Calculated properties

monoclinic BiScGeTe₄ (space group P2₁/m) by r2SCAN+rVV10 → unit cell volume 453.7 Å³, number of formula units Z 2
monoclinic Pt₅In (space group C2/m) by HSE06 → unit cell volume (12 atoms) 189.6 Å³
tetragonal SbGaO₂S (space group P4mm) by HSE06 → unit cell volume (Z = 1) 77.09 Å³
cubic MnFeIrGa (space group F4̄3m) by r2SCAN → unit cell volume 216.5 Å³, number of atoms in the cell 16, volume per atom 13.53 Å³
As7P (space group P1) by r2SCAN+D3(BJ) → unit cell volume 183.3 Å³, number of atoms in the cell 8
orthorhombic SnSi₅ (space group Imm2) by LDA → unit cell volume 261.0 Å³, number of formula units Z 2
tetragonal In₅TlBi₆ (space group P4̄m2) by PBEsol → unit cell volume 350.0 Å³, number of atoms in the cell 12
trigonal PtSi₄C₄Sn (space group P3m1) by r2SCAN-L → unit cell volume 128.0 Å³, number of formula units Z 1
monoclinic AgInI₂ (space group C2/m) by r2SCAN+rVV10 → unit cell volume (16 atoms) 589.3 Å³
tetragonal Rb₂BaH₄ (space group I4̄2d) by r2SCAN → unit cell volume (Z = 4) 600.6 Å³
rhombohedral Ca₂Pb₃O₈ (space group R3̄m) by r2SCAN → unit cell volume (hexagonal axes, Z = 3) 598.3 Å³, volume per atom 15.34 Å³
WRuSi4 (space group C2/m) by LDA → unit cell volume 155.3 Å³, number of atoms in the cell 12
rhombohedral Sc₂PAs (space group R3̄m) by PBEsol → unit cell volume (hexagonal axes) 227.7 Å³, number of formula units Z 3
ScIrS3 (space group P21/m) by r2SCAN+rVV10 → unit cell volume 368.0 Å³, number of atoms in the cell 20
tetragonal RuMoN (space group P4/nmm) by MACE-MPA-0 (machine-learned potential) (remark: doubtful: it relaxed to a cell whose proportions differ from the given one's by over 8%) → unit cell volume 69.17 Å³, number of formula units Z 2
rhombohedral SrGeCl₆ (space group R3̄m) by PET-MAD-S 1.6 (machine-learned potential) → unit cell volume (hexagonal axes) 708.2 Å³, number of atoms in the cell 24, volume per atom 29.51 Å³